Computed values

| formula | symmetry | case | functional | result |
|---|---|---|---|---|
| Zr3Co2Ge3 | Cmcm | (001) surface | r2SCAN | surface formation energy 1.9 J/m^2 |
| Ca2PaN3 | Immm, #71 | - | r2SCAN | volume 15 A^3/atom |
| Rh3Ag | Cmmm, #65 | cell parameters taken from Pd3Ag | HISS | calculated band gap 0.0 eV |
| MgRh2Zn6 | C2/m, #12 | - | r2SCAN | main component V_zz of the EFG tensor at Mg 1.75 ×10²¹ V/m²; asymmetry parameter η of the Mg EFG tensor 0.13; Mg NQCC (absolute value) 8.40 MHz; highest nuclear quadrupole resonance frequency of magnesium 2.51 MHz; main component V_zz of the EFG tensor at Rh 3.92 ×10²¹ V/m²; asymmetry parameter η of the Rh EFG tensor 0.69 |
| Nd2HgO4 | C2/m, #12 | n-type conduction | HSE06 | Seebeck coefficient (1e+18 cm⁻³ doping, 300 K) -529 uV/K; Seebeck coefficient (1e+19 cm⁻³ doping, 300 K) -333 uV/K; Seebeck coefficient (1e+20 cm⁻³ doping, 300 K) -153 uV/K; Seebeck coefficient (1e+21 cm⁻³ doping, 300 K) -31 uV/K |
| La6WO12 | R-3 | - | HSE06 | calculated band gap 4.7 eV |
| Y4PtGa3 | Pmm2, #25 | - | r2SCAN | formation energy -0.9 eV per atom |
| HfZr5C6 | C2/m, #12 | - | r2SCAN | stiffness matrix element C44 180 GPa; stiffness matrix element C55 179 GPa; stiffness matrix element C66 173 GPa; stiffness matrix element C15 -7.6 GPa; stiffness matrix element C25 7.9 GPa; stiffness matrix element C35 0.9 GPa |
| Y2Ni16Al | R3m | - | r2SCAN | Y 4d PDOS at E_F (states/eV/Y atom) 0.27; Ni 3d PDOS at E_F (states/eV/Ni atom) 1.03; Al 3p PDOS at E_F (states/eV/Al atom) 0.20 |
| Sn4O(PO4)2 | P-1, #2 | - | r2SCAN | volume 18 A^3/atom |
| PtTiF7 | P-1, #2 | - | r2SCAN+rVV10 | formation energy -2.6 eV per atom |
| dicalcium silicate | P21/c, #14 | at T = 600 K | r2SCAN | wavenumber below which vibrational modes carry 50% of the heat current 73 cm-1; wavenumber below which vibrational modes carry 90% of the heat current 258 cm-1 |